First-principles data

Within AMSET without the carriers' screening of phonons (r2SCAN's bands fitted to HSE06's, with spin-orbit coupling), pyrite-type CdSe$_{2}$ (temperature: 600, bands: hse06, carriers: electrons, doping: 19) is found to have a thermoelectric power from AMSET for 10¹⁹ electrons/cm³ at 600 K of -461 uV/K, an AMSET power factor at 600 K and optimal electron doping of 17.6 μW/(cm K²), a peak n-type thermoelectric power factor S²σ at 600 K along the most favorable axis, from AMSET of 17.6 μW/(cm K²), an AMSET peak σS² along the most favourable axis divided by σS² along the least favourable axis at equal n-type doping and 600 K of 1.0 and a ZT at optimal n-type doping (T = 600 K, assumed κ$_{L}$) of 0.69.